## GeMo31S64 [#187]
r2SCAN+rVV10 results
unit cell volume (96 atoms): 1741 Å³
volume per atom: 18.14 Å³

## SnIn5 [#65]
BEEF-vdW results
unit cell volume (Z = 2): 345.2 Å³

## TeSO [#4]
r2SCAN+rVV10 results
unit cell volume (Z = 8): 547.2 Å³

## AgCs2F4 [#64]
BEEF-vdW results
unit cell volume (Z = 4): 666.7 Å³

## Y2Ti2O5S2 [I4/mmm]
DFT-r2SCAN results
volume of the unit cell (Z = 2): 326.3 Å³

## Sc2S2Se [#164]
PBE+D3(BJ) results
volume of the conventional unit cell: 135.2 Å³
number of atoms in the cell: 5

## SnRhNb half-Heusler
PET-MAD-S 1.6+D3(BJ) (machine-learned potential) results
unit cell volume (12 atoms): 231.4 Å³
volume per atom: 19.29 Å³

## Hf2TaO5N [Pca21]
DFT-HSE06 results
volume of the conventional unit cell: 430.9 Å³
number of formula units Z: 4